Q: What does PBE+D3(BJ) give for a nanosheet of HfTaSe4 [C2/m] (2 layers thick)?
A: The cleavage energy is 0.55 J/m².

Task: estimate the PBE+D3(BJ) result for a nanosheet of Sr2CuO2I2 [I4/mmm] (1L nanosheet).
Answer: cleavage energy 0.32 J/m²